First-principles data

crystal	symmetry	theory	remark	result
rhombohedral Mg3Hf2	R-3m, No. 166	HSE	-	conventional cell volume (hexagonal axes, 15 atoms) 345.1 Å³
monoclinic Ra(N3)2	C2/m, No. 12	r²SCAN	-	conventional cell volume 509.3 Å³; number of formula units Z 4
ZrAuGa	P-6m2	GGA-PBEsol	-	conventional cell volume 108.4 Å³; number of formula units Z 2; volume per atom 18.06 Å³
LiTl8YCu6F24	Pm-3	GGA-PBEsol	-	conventional cell volume (Z = 1) 575.2 Å³
tetragonal Sn2SSe	P4/mmm, No. 123	GGA-PBE	-	conventional cell volume (4 atoms) 105.4 Å³; volume per atom 26.36 Å³
tetragonal SnSiGe2	P-4m2, No. 115	GGA-PBE	-	conventional cell volume (4 atoms) 102.9 Å³; volume per atom 25.72 Å³
monoclinic Ag2HgSiS3Te	Cm, No. 8	PET-OMAD-S (machine-learned potential)	-	conventional cell volume (Z = 2) 374.0 Å³
monoclinic LiAu2F8	C2/m, No. 12	r2SCAN+rVV10	-	conventional cell volume 277.2 Å³; number of formula units Z 2
full-Heusler Ru2VGa	-	r²SCAN	-	conventional cell volume (Z = 4) 213.1 Å³
tetragonal YMnO4	I41/amd, No. 141	r2SCAN+U	-	conventional cell volume (Z = 4) 313.7 Å³
Sr2LuAsO6	C2/m	r²SCAN	-	conventional cell volume (20 atoms) 253.6 Å³; volume per atom 12.68 Å³
Ta2CN	P3m1	GGA-PBEsol	-	conventional cell volume (Z = 1) 53.03 Å³
TaRhCu2	I-4m2	r²SCAN	-	conventional cell volume 108.4 Å³; number of formula units Z 2
zinc-blende GaN	-	GGA-PBE	-	conventional cell volume 94.14 Å³; number of atoms in the cell 8; volume per atom 11.77 Å³
orthorhombic Ti4Hf2Ir4Co2Al3Ga	Fmm2, No. 42	PET-OMat-S (machine-learned potential)	doubtful: it relaxed to a cell whose proportions differ from the given one's by over 8%	conventional cell volume 971.8 Å³; number of formula units Z 4
tetragonal SrLa(AsO4)2	I-4, No. 82	r²SCAN	-	conventional cell volume (Z = 2) 326.6 Å³